Computed values

1. a-SnO₂-In₂O₃-Ga₂O₃ (molar ratio 62.1:22.1:15.9): r²SCAN+rVV10 (remark: a learned potential made the glass) harmonic phonon specific heat at 500 K 0.455 J/(g K), harmonic phonon specific heat at 600 K 0.469 J/(g K)
2. InGeTe3 (space group P21/m): r²SCAN+rVV10 mean imaginary part of the interband dielectric function from 800 to 2500 nm 15
3. Cd₂Ba₂Sb₂O (space group I4/mmm): SevenNet-l3i5 (machine-learned potential) lowest zone-center optical phonon frequency (negative if imaginary) -35.61 cm^-1
4. Zn₃Ir₄Zr₂ (space group C2/m): DFT (r2SCAN) principal component of the electric field gradient at the zirconium site 6.99 ×10²¹ V/m², quadrupole asymmetry parameter for zirconium 0.29, modulus of the zirconium nuclear quadrupole coupling e²Qq/h 29.7 MHz, maximum zirconium nuclear quadrupole resonance (NQR) frequency 8.78 MHz
5. TiNiFrOF₅ (space group Imma): r²SCAN+U net magnetization 0.00 μ_B/atom
6. Be₈Ru₃Ti (space group P3m1): DFT (r2SCAN) mean imaginary part of the interband dielectric function from 800 to 2500 nm 38
7. P6₃/mmc cadmium(10-10) deposited on P6₃22 CaTa₄O₁₁(11-20), lattice match 3: r²SCAN+rVV10 minimum distance across the interface d_min 2.24 Å
8. Ga₂Zn₂La₂Sr (space group R-3m): DFT (r2SCAN) unscreened free-carrier plasma energy ħω_p 1.79 eV, minimum unscreened plasma energy over polarizations 1.35 eV, first (lowest) plasmon energy 11.90 eV, opaque-surface solar absorptance α_sol 41 %, luminous transmittance of a 10 nm thick film 13 %, width of the hyperbolic region 0.00 eV
9. Rh₂BaB₂ (space group I4/mmm): rev-vdW-DF2 density of states within about 0.2 eV of the Fermi energy 0.249 states/eV per atom
10. perovskite RhNdO₃ (space group Pnma): DFT (r2SCAN) per-atom electron population of the occupied Nd(5d) states 1.2, occupied Nd 5d band centre relative to the VBM -4.43 eV, per-atom electron population of the occupied Rh(4d) states 7.3, occupied Rh 4d band centre relative to the VBM -2.76 eV, per-atom electron population of the occupied O(2p) states 4.9, occupied O 2p band centre relative to the VBM -4.03 eV
11. ZnNa₂GeO₄ (space group Pc): r²SCAN+rVV10 formation energy -1.92 eV atom⁻¹
12. Ni₂Fe (space group Cm): DFT (r2SCAN) plasma frequency 6.13 eV, root mean square (RMS) electron velocity on the Fermi surface 4.51 ×10⁵ m/s, ρ·λ 8.47 ×10⁻¹⁶ Ω m², smallest intraband plasma frequency 5.47 eV, largest intraband plasma frequency 6.92 eV, ρλ along the most favorable axis 5.74 ×10⁻¹⁶ Ω m²
13. WCrSi4 (space group P6422): hybrid DFT (HSE06) calculated energy band gap 1.15 eV
14. MoTe₂O₇ (space group P2₁/c): DFT (r2SCAN) bulk modulus B0 29 GPa
15. Ge₃Si₂C (space group P3m1), uniaxial [0001] strain of +3%, laterally clamped: r²SCAN-L density of states within about 0.4 eV of the Fermi energy 0.134 states/eV per atom
16. Pd₂YSi₂ (space group I4/mmm): DFT (r2SCAN) imaginary part of the interband dielectric function at 3 eV 7.6, imaginary part of the interband dielectric function at 5 eV 6.6